We ran N12 on CdPb4S6Sn (#164) and found that its cell volume (Z = 1) is 295.3 Å³.
When Au8CdInSb6 (#71) is calculated with PBEsol, the unit cell volume is 714.8 Å³ and the number of atoms in the cell is 32.
We ran r2SCAN on CrSi6Ti2 (#21) and found that its volume of the conventional unit cell is 236.9 Å³, its number of atoms in the cell is 18 and its volume per atom is 13.16 Å³.
We ran r2SCAN+rVV10 on BiCsK2 (#225) and found that its unit cell volume (16 atoms) is 655.7 Å³.
When CaPPt (#187) is calculated with r2SCAN+rVV10, the unit cell volume is 59.07 Å³ and the number of atoms in the cell is 3.
We ran r2SCAN on Mo2N3Sc (#2) and found that its volume of the conventional unit cell (24 atoms) is 250.6 Å³.
When Ga2GeO5 (#175) is calculated with r2SCAN, the unit cell volume (Z = 6) is 628.8 Å³ and the volume per atom is 13.10 Å³.
We ran LDA on GeO4Si (#186) and found that its unit-cell volume is 226.3 Å³ and its number of formula units Z is 2.